Computed values

According to HSE06, ordered CuGa0.5Al0.5Se2 (space group I-4, #82) (+3.6% shear strain between [110] and [001]) has a calculated minimum direct energy gap of 1.738 eV, a strain-induced change in total energy of 3.738 meV atom⁻¹ and a shear stress component of 1.507 GPa.
At the r2SCAN level, Ba2Zn2PSbO (space group Cm, #8) (on the lattice of Ba2Zn2PAsO) shows a calculated minimum direct energy gap of 0.624 eV.
At the mBEEF level, ordered In0.5Ga0.5Se (space group Pmn21, #31) (on the lattice of InGaS2) shows a calculated minimum direct energy gap of 1.766 eV.
At the HSE06 level, Na3AuO2(100) (space group P42/mnm, #136) (9.7 Å film) shows a calculated minimum direct energy gap of 2.595 eV.